Formula; Symmetry; Theory; Result
hexagonal Ba2YZn6; P6/mmm; DFT (r2SCAN); "electric field gradient V_zz at Ba 4.88 ×10²¹ V/m²; asymmetry parameter of the electric field gradient at Ba 0.00; magnitude of e²qQ/h at the Ba site 27.8 MHz; highest ν_NQR(Ba) 13.9 MHz; electric field gradient V_zz at Y -4.25 ×10²¹ V/m²; asymmetry parameter of the electric field gradient at Y 0.00"
tetragonal Pt5CdAs; P4/mmm; DFT (r2SCAN); "electric field gradient V_zz at Cd 0.47 ×10²¹ V/m²; asymmetry parameter of the electric field gradient at Cd 0.00; electric field gradient V_zz at As 3.13 ×10²¹ V/m²; asymmetry parameter of the electric field gradient at As 0.00; magnitude of e²qQ/h at the As site 23.5 MHz; highest ν_NQR(As) 11.8 MHz"
orthorhombic Ba4PdO; Cmcm; DFT (r2SCAN); "electric field gradient V_zz at O 0.65 ×10²¹ V/m²; asymmetry parameter of the electric field gradient at O 0.21; magnitude of e²qQ/h at the O site 0.401 MHz; highest ν_NQR(O) 0.119 MHz"
Sr3Co2Ga3; C2/m; DFT (r2SCAN); "electric field gradient V_zz at Co -0.99 ×10²¹ V/m²; asymmetry parameter of the electric field gradient at Co 0.31; magnitude of e²qQ/h at the Co site 10.1 MHz; highest ν_NQR(Co) 2.13 MHz"
orthorhombic PuNiC2; Amm2; DFT (r2SCAN); "electric field gradient V_zz at Ni 2.09 ×10²¹ V/m²; asymmetry parameter of the electric field gradient at Ni 0.24; magnitude of e²qQ/h at the Ni site 8.18 MHz; highest ν_NQR(Ni) 4.13 MHz; electric field gradient V_zz at C -2.63 ×10²¹ V/m²; asymmetry parameter of the electric field gradient at C 0.26"
CaYNi4; F-43m; DFT (r2SCAN); "electric field gradient V_zz at Ca 0.00 ×10²¹ V/m²; electric field gradient V_zz at Y 0.00 ×10²¹ V/m²; electric field gradient V_zz at Ni -2.72 ×10²¹ V/m²; asymmetry parameter of the electric field gradient at Ni 0.00; magnitude of e²qQ/h at the Ni site 10.7 MHz; highest ν_NQR(Ni) 5.33 MHz"
tetragonal VFePdPt; I-4m2; DFT (r2SCAN); "electric field gradient V_zz at V -0.24 ×10²¹ V/m²; asymmetry parameter of the electric field gradient at V 0.00; magnitude of e²qQ/h at the V site 0.297 MHz; highest ν_NQR(V) 0.064 MHz; electric field gradient V_zz at Fe -2.07 ×10²¹ V/m²; asymmetry parameter of the electric field gradient at Fe 0.00"
orthorhombic TiCuZnIn; Pmmm; DFT (r2SCAN); "electric field gradient V_zz at In 14.3 ×10²¹ V/m²; asymmetry parameter of the electric field gradient at In 0.12; magnitude of e²qQ/h at the In site 267 MHz; highest ν_NQR(In) 44.4 MHz"
triclinic C18H13NO2; P-1; r2SCAN+rVV10; "electric field gradient V_zz at N -7.47 ×10²¹ V/m²; asymmetry parameter of the electric field gradient at N 0.01; magnitude of e²qQ/h at the N site 3.69 MHz; highest ν_NQR(N) 2.78 MHz"
orthorhombic YPd5Au2; Pbam; DFT (r2SCAN); "electric field gradient V_zz at Y 2.44 ×10²¹ V/m²; asymmetry parameter of the electric field gradient at Y 0.10"
tetragonal SrCu5In; I-4m2; DFT (r2SCAN); "electric field gradient V_zz at Sr -3.43 ×10²¹ V/m²; asymmetry parameter of the electric field gradient at Sr 0.00; magnitude of e²qQ/h at the Sr site 25.3 MHz; highest ν_NQR(Sr) 4.21 MHz; electric field gradient V_zz at In -1.70 ×10²¹ V/m²; asymmetry parameter of the electric field gradient at In 0.00"
monoclinic SrSb2F12; C2; r2SCAN+rVV10; "electric field gradient V_zz at Sr -1.21 ×10²¹ V/m²; asymmetry parameter of the electric field gradient at Sr 0.55; magnitude of e²qQ/h at the Sr site 8.93 MHz; highest ν_NQR(Sr) 1.45 MHz; electric field gradient V_zz at Sb 5.08 ×10²¹ V/m²; asymmetry parameter of the electric field gradient at Sb 0.25"
tetragonal V2Os2Al; I4/mmm; DFT (r2SCAN); "electric field gradient V_zz at V 0.89 ×10²¹ V/m²; asymmetry parameter of the electric field gradient at V 0.00; magnitude of e²qQ/h at the V site 1.12 MHz; highest ν_NQR(V) 0.239 MHz; electric field gradient V_zz at Al -0.50 ×10²¹ V/m²; asymmetry parameter of the electric field gradient at Al 0.00"
orthorhombic NiRhGaAl; Pmmm; DFT (r2SCAN); "electric field gradient V_zz at Ni 0.95 ×10²¹ V/m²; asymmetry parameter of the electric field gradient at Ni 0.85; magnitude of e²qQ/h at the Ni site 3.71 MHz; highest ν_NQR(Ni) 2.07 MHz; electric field gradient V_zz at Rh 3.78 ×10²¹ V/m²; asymmetry parameter of the electric field gradient at Rh 0.02"
orthorhombic TaNb6Ru5; Cmmm; DFT (r2SCAN); "electric field gradient V_zz at Ta -2.83 ×10²¹ V/m²; asymmetry parameter of the electric field gradient at Ta 0.72; magnitude of e²qQ/h at the Ta site 217 MHz; highest ν_NQR(Ta) 43.9 MHz"
monoclinic Pt2SeS3; C2/m; r2SCAN+rVV10; "electric field gradient V_zz at Se -7.39 ×10²¹ V/m²; asymmetry parameter of the electric field gradient at Se 0.14"
monoclinic Ba2Y3Sn4; P2_1/c; DFT (r2SCAN); "electric field gradient V_zz at Ba 7.07 ×10²¹ V/m²; asymmetry parameter of the electric field gradient at Ba 0.36; magnitude of e²qQ/h at the Ba site 40.3 MHz; highest ν_NQR(Ba) 20.6 MHz"
monoclinic SrSnGe2S6; C2/c; r2SCAN+rVV10; "electric field gradient V_zz at Sr -0.87 ×10²¹ V/m²; asymmetry parameter of the electric field gradient at Sr 0.18; magnitude of e²qQ/h at the Sr site 6.38 MHz; highest ν_NQR(Sr) 1.06 MHz; electric field gradient V_zz at Sn 12.4 ×10²¹ V/m²; asymmetry parameter of the electric field gradient at Sn 0.72"
SrAgAl2Si; Imm2; DFT (r2SCAN); "electric field gradient V_zz at Si -0.36 ×10²¹ V/m²; asymmetry parameter of the electric field gradient at Si 0.94"
rhombohedral K3Y3ThTe8; R-3m; r2SCAN+rVV10; "electric field gradient V_zz at Th 3.30 ×10²¹ V/m²; asymmetry parameter of the electric field gradient at Th 0.00; magnitude of e²qQ/h at the Th site 248 MHz; highest ν_NQR(Th) 74.5 MHz"
Y3Ir3Al; Cmcm; DFT (r2SCAN); "electric field gradient V_zz at Al 4.96 ×10²¹ V/m²; asymmetry parameter of the electric field gradient at Al 0.39; magnitude of e²qQ/h at the Al site 17.6 MHz; highest ν_NQR(Al) 5.12 MHz"
orthorhombic Cs2CdI3Cl; Immm; r2SCAN+rVV10; "electric field gradient V_zz at Cl 12.3 ×10²¹ V/m²; asymmetry parameter of the electric field gradient at Cl 0.11; magnitude of e²qQ/h at the Cl site 24.3 MHz; highest ν_NQR(Cl) 12.2 MHz"
La3InTe6; Cmc21; r2SCAN+rVV10; "electric field gradient V_zz at In 4.87 ×10²¹ V/m²; asymmetry parameter of the electric field gradient at In 0.83; magnitude of e²qQ/h at the In site 90.8 MHz; highest ν_NQR(In) 14.3 MHz"
YCo3Si2; Imma; DFT (r2SCAN); "electric field gradient V_zz at Y 6.08 ×10²¹ V/m²; asymmetry parameter of the electric field gradient at Y 0.29; electric field gradient V_zz at Si -3.22 ×10²¹ V/m²; asymmetry parameter of the electric field gradient at Si 0.58"